Calculated properties

| Crystal | Space group | Case | Theory | Remark | Maximum S²σ/τ at 300 K [×10¹⁰ W/(m K² s)] | Maximum S²σ/τ at 600 K [×10¹⁰ W/(m K² s)] | Maximum S²σ/τ at 900 K [×10¹⁰ W/(m K² s)] |
|---|---|---|---|---|---|---|---|
| Ti2Pt2InSb | I-42d | electrons | r2SCAN with spin–orbit coupling | The undoped crystal's own electrons and holes change the coefficient by 10 μV/K or more up to 10¹⁸ per cm³ at 600 K and up to 10¹⁹ at 900 K, and the second set's often at heavier doping and lower temperature too. Those values, of which some even have their sign reversed, hang on the gap, and on giving electrons and holes the same relaxation time | 18 | 32 | 37 |